Simulation summary

KSrFeCmO6 (F-43m) was studied in r2SCAN+U, where its Fe–O nearest-neighbor distance equals 1.95 angstrom, its minimum Cm–O interatomic distance equals 2.09 angstrom, its K–O nearest-neighbor distance equals 2.86 angstrom and its Sr–O nearest-neighbor distance equals 2.86 angstrom.

Within r²SCAN, Al$_{3}$MgGeN$_{5}$ (P2$_{1}$, No. 4) is found to have a formation energy from the elements of -1.3 eV per atom.

Zn$_{5}$S$_{3}$Se$_{2}$ (R3m, No. 160) (uniaxially strained by -2.25% along [0001]) was studied in PBEsol, where its hole conductivity effective mass (directional harmonic mean) equals 0.358 mₑ, its energy difference ΔE with respect to the unstrained lattice equals 3.880 meV/atom and its σ (uniaxial, tension positive) equals -2.470 GPa.

Within r²SCAN, CoScAs (Pnma, No. 62) is found to have a net magnetization of 0.3 μ_B/atom.

ScNi4Zn2 (I4/mmm) was studied in r²SCAN, where its shear modulus of elasticity equals 43.2 GPa, its modulus of elasticity in tension equals 118 GPa, its Poisson's ratio ν equals 0.37, its ρ equals 7.67 g/cm^3, its bulk modulus of elasticity equals 154 GPa and its universal anisotropy index (5G_V/G$_{R}$ + K$_{V}$/K$_{R}$ − 6) equals 1.9.

Within LDA, TlAgO$_{2}$ (R$\bar{3}$m, No. 166) is found to have a volume of 16 A^3/atom.

TaW2B4 (Immm) was studied in r²SCAN, where its volume equals 10 A^3/atom.

Within DD-RSH-CAM, Pb replacing Bi in Bi$_{2}$NdO$_{4}$I (P4/mmm, No. 123) (remark: 4f levels left out) is found to have a transition level ε(0/1+) measured from the VBM of 0.09 eV, a transition level ε(0/1+) measured down from the CBM of 2.37 eV, a transition level ε(1-/0) measured from the VBM of 0.30 eV and a transition level ε(1-/0) measured down from the CBM of 2.15 eV.

Ba$_{4}$N (P$\bar{1}$, No. 2) was studied in r2SCAN+rVV10, where its V$_{zz}$(N) equals -1.71 ×10²¹ V/m², its EFG asymmetry (N) equals 0.78, its magnitude of the N quadrupole coupling constant equals 0.843 MHz and its highest-frequency N NQR line equals 0.796 MHz.

AlFeLa$_{2}$ (Cm, No. 8) was studied in r²SCAN, where its incompressibility equals 29 GPa.

Ga$_{4}$Ta$_{3}$ (Immm, No. 71) was studied in r²SCAN, where its formation energy from the elements equals -0.1 eV per atom.

CuAgAl2Te4 (I-4) was studied in mBEEF, where its AgAlTe$_{2}$–CuAlTe$_{2}$ mixing energy (I$\bar{4}$2d endmembers as reference) equals 6.595 meV/atom.

Within PBEsol+DMFT, the (101) surface of CoGe2 (I4/mcm) (3.8 Å film) is found to have a highest long-lived on-site d-electron moment in the paramagnetic (PM) phase of 0.307 μ_B, a largest equal-time local magnetic moment of any d shell of 1.400 μ_B and a QP mass enhancement of 1.511.

Within r2SCAN+rVV10, In$_{4}$Se$_{3}$S (P6$_{3}$mc, No. 186) is found to have an effective mass of holes in the a–b plane of 1.9 mₑ and a c-axis hole effective mass of 0.13 mₑ.

CoFeSc$_{6}$ (I4/mmm, No. 139) was studied in r²SCAN, where its unscreened intraband plasma energy equals 2.59 eV, its minimum unscreened plasma energy over polarizations equals 2.30 eV, its lowest plasmon frequency equals 13.07 eV, its total solar absorptance of an opaque surface equals 47 %, its visible light transmittance of a 10 nm film equals 30 % and its width of the hyperbolic frequency range equals 0.00 eV.

CoAgTe$_{4}$ (P2$_{1}$/c, No. 14) was studied in r2SCAN+rVV10, where its volume equals 24 A^3/atom.

Within r2SCAN+rVV10, the PtTeSe/SnS vdW heterojunction is found to have an interlayer adhesion energy of 21.90 meV/Å², an interlayer separation of 3.14 angstrom and an interface dipole of 0.479 eV.

Within r2SCAN+U, cubic perovskite strontium manganite (300 K) is found to have a third-order force as a percentage of the second-order force for classical thermal displacements of 15, a 100 × τ$_{4ph}$⁻¹/τ$_{total}$⁻¹ for heat-carrying modes of 13 and a coherence contribution to lattice thermal conductivity in percent of 7.

Within r²SCAN, GaZn$_{2}$O$_{2}$N (Cmc2$_{1}$, No. 36) (300 K) is found to have a κ$_{ph}$ ∥ a of 33 W/(m·K), a b-direction phonon thermal conductivity k$_{ph}$ of 37 W/(m·K) and a lattice thermal conductivity along the c axis of 40 W/(m·K).

Within r2SCAN+U, a random substitutional alloy of GdTi$_{x}$Ga$_{1-x}$O$_{3}$ (x = 0.125) (Pnma, No. 62) is found to have an alloy mixing energy E$_{mix}$ of 2.5 meV/atom, a regular-solution interaction parameter of 0.113 eV per shared site, a total spin moment per atom of 1.37 μ_B/atom, a ρ of 7.99 g/cm^3 and a departure of the cell volume from Vegard's law (positive if larger) of 0.1 %.

Ga$_{3}$InP$_{2}$As$_{2}$ (Cm, No. 8) was studied in r²SCAN, where its effective mass of electrons equals 0.09 mₑ.

Within r²SCAN, HfSr$_{6}$O$_{8}$ (Fm$\bar{3}$m, No. 225) is found to have a distance to the convex hull of 24 meV/atom, a cohesive energy E$_{c}$ of 5.83 eV per atom, a ρ of 5.31 g/cm^3 and a heat of formation with spin-orbit effects included of -3.176 eV per atom.

Within r²SCAN, GaSc$_{6}$Se$_{3}$S$_{2}$ (C2/m, No. 12) is found to have a D(E$_{F}$) of 0.49 per eV per atom.

Within r2SCAN with HSE06 band edges, C on P's site in CaAgP (P-62m) (site 1a at 0 0 0) is found to have a transition level ε(1-/0) measured from the VBM of 0.02 eV and a transition level ε(1-/0) measured down from the CBM of 0.13 eV.

NpAlLaO$_{6}$ (P$\bar{3}$1c, No. 163) was studied in r²SCAN, where its net magnetization equals 0.1 μ_B/atom.

Within r²SCAN, Cu$_{2}$Rh$_{5}$La$_{2}$Sb (P4/mbm, No. 127) is found to have a ⟨q$_{Bader}$⟩(La) of 1.48 e, a ⟨q$_{Bader}$⟩(Rh) of -0.58 e, a ⟨q$_{Bader}$⟩(Cu) of -0.10 e and a ⟨q$_{Bader}$⟩(Sb) of 0.13 e.

Fe$_{12}$As$_{5}$ (R32, No. 155) was studied in r²SCAN, where its Fe–As nearest-neighbor distance equals 2.34 angstrom and its smallest iron–iron separation d$_{min}$ equals 2.45 angstrom.

Within r²SCAN, PdAg2Au (I4/mmm) is found to have an unscreened intraband plasma energy of 7.14 eV, a minimum unscreened plasma energy over polarizations of 7.02 eV, a quasi-static Q$_{LSPR}$ (−ε$_{1}$/ε$_{2}$) at 633 nm of 0.65, a total solar absorptance of an opaque surface of 32 %, a visible light transmittance of a 10 nm film of 37 % and a width of the hyperbolic frequency range of 0.00 eV.

Within HSE06, Ta$_{6}$FeMn$_{2}$O$_{18}$ (C2/m, No. 12) is found to have a computed bandgap of 2.7 eV.

Y$_{4}$PSe$_{2}$S (P2/m, No. 10) was studied in r²SCAN, where its total e–ph coupling constant equals 0.34, its share of the total EPC constant due to the three lowest-frequency phonon branches equals 14 %, its superconducting critical temperature T$_{c}$ equals 0.00 K, its superconducting critical temperature T$_{c}$ (anisotropic calculation) equals 0.00 K, its phonon-enhanced Sommerfeld coefficient equals 8.6 mJ/(K² mol of formula units) and its density of states at the Fermi level for both spins equals 0.34 per eV per atom.

WCr$_{3}$Sb$_{8}$ (P422, No. 89) was studied in optB88-vdW, where its net magnetization equals 0.7 μ_B/atom.

LaAsS$_{3}$ (Pna2$_{1}$, No. 33) was studied in r²SCAN, where its average QTAIM atomic volume of La equals 21.4 Å^3, its average QTAIM atomic volume of As equals 16.5 Å^3 and its average QTAIM atomic volume of S equals 27.3 Å^3.